Simulation summary

r2SCAN with HSE06 band edges predicts that an oxygen interstitial (O_{i}) in Zn2SiO4 in I-42d (remark: further charges may be stable) has a zero-phonon line energy E_ZPL for capture of a hole by the defect with charge -2 of 3.10 eV, a Franck–Condon shift for hole capture at charge -2 of 0.85 eV, an average phonon energy for hole capture in charge state -2 of 55 meV, a lower limit of the Huang-Rhys parameter for hole capture at q = -2 of 15.5, a classical hole capture barrier (q = -2) of 1.49 eV and a luminescence band maximum for radiative capture of a hole by the defect with charge -2 of 2.25 eV.

r2SCAN with HSE06 band edges predicts that a zinc vacancy (V_{Zn}) in spinel ZnIn2O4 in Fd-3m has a zero-phonon line for electron capture in charge state -1 of 1.44 eV, a structural relaxation energy after a defect of charge -1 captures an electron of 0.77 eV, a mean energy of the phonons coupled to electron capture by a center of charge -1 of 53 meV, a lower bound on the Huang–Rhys factor S for electron capture in charge state -1 of 14.6, a classical barrier for electron capture by multiphonon emission at a center of charge -1 of 0.14 eV and a PL band maximum ħω_max for radiative capture of a CBM electron in charge state -1 of 0.67 eV.

r2SCAN with HSE06 band edges predicts that an oxygen vacancy (V_{O}) in double perovskite La2MgTiO6 (crystallographic site 4e, x/a = 0.33, y/b = 0.22, z/c = 0.04) (remark: further charges may be stable) has a zero-phonon line energy E_ZPL for capture of a hole by the defect with charge +1 of 3.36 eV, a Franck–Condon shift for hole capture at charge +1 of 0.91 eV, an average phonon energy for hole capture in charge state +1 of 58 meV, a lower limit of the Huang-Rhys parameter for hole capture at q = +1 of 15.7, a classical hole capture barrier (q = +1) of 1.65 eV and a luminescence band maximum for radiative capture of a hole by the defect with charge +1 of 2.45 eV.

r2SCAN with HSE06 band edges gives O vacancy in SrSnO3 in Cmcm (site 4c at 0 0.93 0.25) a zero-phonon line energy E_ZPL for capture of a hole by the defect with charge +1 of 2.75 eV, an average phonon energy for hole capture in charge state +1 of 43 meV and a luminescence band maximum for radiative capture of a hole by the defect with charge +1 of 1.74 eV.

r2SCAN with HSE06 band edges gives O vacancy in TaVO5 in P21/c (site 4e at 0.01 0.52 0.26) (remark: further charges may be stable) a zero-phonon line energy E_ZPL for capture of a hole by the defect with charge +1 of 3.03 eV, a Franck–Condon shift for hole capture at charge +1 of 1.03 eV, an average phonon energy for hole capture in charge state +1 of 98 meV, a lower limit of the Huang-Rhys parameter for hole capture at q = +1 of 10.5, a classical hole capture barrier (q = +1) of 0.97 eV and a luminescence band maximum for radiative capture of a hole by the defect with charge +1 of 2.00 eV.

r2SCAN+rVV10 with HSE06 band edges gives Ge on Cd's site in stannite Ag2CdGeSe4 in I-42m a zero-phonon line for electron capture in charge state +1 of 0.62 eV, a structural relaxation energy after a defect of charge +1 captures an electron of 0.35 eV, a mean energy of the phonons coupled to electron capture by a center of charge +1 of 16 meV, a lower bound on the Huang–Rhys factor S for electron capture in charge state +1 of 21.2 and a classical barrier for electron capture by multiphonon emission at a center of charge +1 of 0.05 eV.

r2SCAN+rVV10 with HSE06 band edges gives interstitial Te in Al2SiTe in I-42d a zero-phonon line for electron capture in charge state +2 of 0.93 eV, a structural relaxation energy after a defect of charge +2 captures an electron of 0.08 eV, a PL band maximum ħω_max for radiative capture of a CBM electron in charge state +2 of 0.85 eV and a free-to-bound emission linewidth at 300 K (electron capture in charge state +2) of 0.15 eV.

r2SCAN with HSE06 band edges gives Cu on Be's site in BeCN2 in I-4m2 a zero-phonon line for electron capture in charge state 0 of 3.29 eV, a structural relaxation energy after a defect of charge 0 captures an electron of 0.48 eV, a mean energy of the phonons coupled to electron capture by a center of charge 0 of 92 meV, a lower bound on the Huang–Rhys factor S for electron capture in charge state 0 of 5.2, a classical barrier for electron capture by multiphonon emission at a center of charge 0 of 4.10 eV and a PL band maximum ħω_max for radiative capture of a CBM electron in charge state 0 of 2.81 eV.

r2SCAN+rVV10 with HSE06 band edges predicts that interstitial Li in AcCl3 in P63/m (remark: further charges may be stable) has a zero-phonon line energy E_ZPL for capture of a hole by the defect with charge 0 of 5.82 eV, a Franck–Condon shift for hole capture at charge 0 of 1.02 eV, an average phonon energy for hole capture in charge state 0 of 19 meV, a lower limit of the Huang-Rhys parameter for hole capture at q = 0 of 53.8, a classical hole capture barrier (q = 0) of 5.64 eV and a luminescence band maximum for radiative capture of a hole by the defect with charge 0 of 4.80 eV.

hybrid DFT (HSE06) predicts that a substitutional hydrogen impurity at the oxygen site (H_{O}) in baddeleyite-type HfO2 (crystallographic site 4e, x/a = 0.43, y/b = 0.17, z/c = 0.66) has a zero-phonon line energy E_ZPL for capture of a hole by the defect with charge 0 of 5.25 eV, a Franck–Condon shift for hole capture at charge 0 of 0.97 eV, an average phonon energy for hole capture in charge state 0 of 66 meV, a lower limit of the Huang-Rhys parameter for hole capture at q = 0 of 14.6, a classical hole capture barrier (q = 0) of 4.74 eV and a luminescence band maximum for radiative capture of a hole by the defect with charge 0 of 4.28 eV.

r2SCAN with HSE06 band edges gives a strontium-on-titanium antisite (Sr_{Ti}) in SrTiO3 in P4mm (remark: further charges may be stable; By its imaginary polar vibration the perfect crystal would distort at 0 K, and these numbers are for the undistorted form) a zero-phonon line for electron capture in charge state -1 of 2.74 eV, a structural relaxation energy after a defect of charge -1 captures an electron of 1.35 eV, a mean energy of the phonons coupled to electron capture by a center of charge -1 of 61 meV, a classical barrier for electron capture by multiphonon emission at a center of charge -1 of 0.35 eV, a PL band maximum ħω_max for radiative capture of a CBM electron in charge state -1 of 1.38 eV and a free-to-bound emission linewidth at 300 K (electron capture in charge state -1) of 0.74 eV.

r2SCAN with HSE06 band edges predicts that a fluorine vacancy (V_{F}) in AuOF in R-3 has a zero-phonon line for electron capture in charge state +1 of 1.79 eV, a structural relaxation energy after a defect of charge +1 captures an electron of 0.48 eV, a mean energy of the phonons coupled to electron capture by a center of charge +1 of 36 meV, a classical barrier for electron capture by multiphonon emission at a center of charge +1 of 0.88 eV, a PL band maximum ħω_max for radiative capture of a CBM electron in charge state +1 of 1.30 eV and a free-to-bound emission linewidth at 300 K (electron capture in charge state +1) of 0.40 eV.

r2SCAN with HSE06 band edges gives Al vacancy in Sr4AlNbO8 in P21/c (remark: further charges may be stable) a zero-phonon line energy E_ZPL for capture of a hole by the defect with charge -2 of 2.33 eV and a Franck–Condon shift for hole capture at charge -2 of 2.09 eV.

r2SCAN with HSE06 band edges gives a germanium vacancy (V_{Ge}) in ordered BeGe0.5Si0.5As2 in I-4 a zero-phonon line for electron capture in charge state +1 of 0.89 eV, a structural relaxation energy after a defect of charge +1 captures an electron of 0.38 eV, a mean energy of the phonons coupled to electron capture by a center of charge +1 of 27 meV, a lower bound on the Huang–Rhys factor S for electron capture in charge state +1 of 13.8, a classical barrier for electron capture by multiphonon emission at a center of charge +1 of 0.17 eV and a PL band maximum ħω_max for radiative capture of a CBM electron in charge state +1 of 0.51 eV.

r2SCAN with HSE06 band edges gives O vacancy in RbTmO2 in R-3m (remark: further charges may be stable) a zero-phonon line energy E_ZPL for capture of a hole by the defect with charge +1 of 2.65 eV, a Franck–Condon shift for hole capture at charge +1 of 0.71 eV, an average phonon energy for hole capture in charge state +1 of 45 meV, a lower limit of the Huang-Rhys parameter for hole capture at q = +1 of 15.8, a classical hole capture barrier (q = +1) of 1.33 eV and a luminescence band maximum for radiative capture of a hole by the defect with charge +1 of 1.94 eV.

r2SCAN+rVV10 with HSE06 band edges predicts that a substitutional magnesium impurity at the aluminum site (Mg_{Al}) in defect chalcopyrite CdAl2Te4 (on the 2c site with fractional coordinates (0, 0.5, 0.25)) (remark: further charges may be stable) has a zero-phonon line for electron capture in charge state 0 of 2.14 eV, a structural relaxation energy after a defect of charge 0 captures an electron of 0.46 eV, a mean energy of the phonons coupled to electron capture by a center of charge 0 of 18 meV, a lower bound on the Huang–Rhys factor S for electron capture in charge state 0 of 26.1, a classical barrier for electron capture by multiphonon emission at a center of charge 0 of 1.52 eV and a PL band maximum ħω_max for radiative capture of a CBM electron in charge state 0 of 1.68 eV.

hybrid DFT (HSE06) predicts that a substitutional gold impurity at the zirconium site (Au_{Zr}) in polar orthorhombic ZrO2 has a zero-phonon line energy E_ZPL for capture of a hole by the defect with charge -2 of 2.89 eV, a Franck–Condon shift for hole capture at charge -2 of 1.22 eV, an average phonon energy for hole capture in charge state -2 of 62 meV, a lower limit of the Huang-Rhys parameter for hole capture at q = -2 of 19.8, a classical hole capture barrier (q = -2) of 0.57 eV and a luminescence band maximum for radiative capture of a hole by the defect with charge -2 of 1.67 eV.

r2SCAN+rVV10 with HSE06 band edges gives a substitutional chlorine impurity at the oxygen site (Cl_{O}) in PtO2 in P6_3mc (on the 2b lattice site, (x, y, z) = (1/3, 2/3, 0.39)) (remark: further charges may be stable) a zero-phonon line energy E_ZPL for capture of a hole by the defect with charge 0 of 2.01 eV, a Franck–Condon shift for hole capture at charge 0 of 0.49 eV, an average phonon energy for hole capture in charge state 0 of 47 meV, a lower limit of the Huang-Rhys parameter for hole capture at q = 0 of 10.5, a classical hole capture barrier (q = 0) of 1.18 eV and a luminescence band maximum for radiative capture of a hole by the defect with charge 0 of 1.52 eV.

r2SCAN+rVV10 with HSE06 band edges predicts that a hydrogen interstitial (H_{i}) in sulvanite-type Cu3NbTe4 has a zero-phonon line energy E_ZPL for capture of a hole by the defect with charge -1 of 0.89 eV, a Franck–Condon shift for hole capture at charge -1 of 0.15 eV, a luminescence band maximum for radiative capture of a hole by the defect with charge -1 of 0.73 eV and a spectral width of the emission at T = 300 K (h⁺ capture, initial q = -1) of 0.21 eV.

r2SCAN+rVV10 with HSE06 band edges gives Ni on In's site in KInBr4 in Pnna (remark: further charges may be stable) a zero-phonon line energy E_ZPL for capture of a hole by the defect with charge -1 of 2.17 eV, a Franck–Condon shift for hole capture at charge -1 of 0.80 eV, an average phonon energy for hole capture in charge state -1 of 15 meV, a lower limit of the Huang-Rhys parameter for hole capture at q = -1 of 53.2 and a luminescence band maximum for radiative capture of a hole by the defect with charge -1 of 1.37 eV.

r2SCAN with HSE06 band edges predicts that a gallium-on-sulfur antisite (Ga_{S}) in orthorhombic AgGaS2 (4a (0.1, 0.14, 0.61)) (remark: further charges may be stable) has a zero-phonon line energy E_ZPL for capture of a hole by the defect with charge 0 of 1.31 eV, a Franck–Condon shift for hole capture at charge 0 of 0.30 eV, an average phonon energy for hole capture in charge state 0 of 23 meV, a lower limit of the Huang-Rhys parameter for hole capture at q = 0 of 13.0, a classical hole capture barrier (q = 0) of 0.84 eV and a luminescence band maximum for radiative capture of a hole by the defect with charge 0 of 1.01 eV.

r2SCAN with HSE06 band edges gives Sc on Ti's site in CaSc2TiO6 in R3 (remark: further charges may be stable) a zero-phonon line for electron capture in charge state 0 of 4.24 eV, a structural relaxation energy after a defect of charge 0 captures an electron of 1.22 eV, a mean energy of the phonons coupled to electron capture by a center of charge 0 of 63 meV, a lower bound on the Huang–Rhys factor S for electron capture in charge state 0 of 19.5, a classical barrier for electron capture by multiphonon emission at a center of charge 0 of 1.87 eV and a PL band maximum ħω_max for radiative capture of a CBM electron in charge state 0 of 3.02 eV.

r2SCAN with HSE06 band edges gives In vacancy in AgZn2InS4 in I-42m (remark: further charges may be stable) a zero-phonon line for electron capture in charge state 0 of 1.18 eV.

r2SCAN with HSE06 band edges gives a substitutional nitrogen impurity at the sulfur site (N_{S}) in Mg6SeS5 in C2/m (Wyckoff position 4g (0, 0.33, 0)) a zero-phonon line for electron capture in charge state 0 of 3.03 eV, a structural relaxation energy after a defect of charge 0 captures an electron of 0.91 eV, a mean energy of the phonons coupled to electron capture by a center of charge 0 of 34 meV, a lower bound on the Huang–Rhys factor S for electron capture in charge state 0 of 26.8, a classical barrier for electron capture by multiphonon emission at a center of charge 0 of 1.23 eV and a PL band maximum ħω_max for radiative capture of a CBM electron in charge state 0 of 2.12 eV.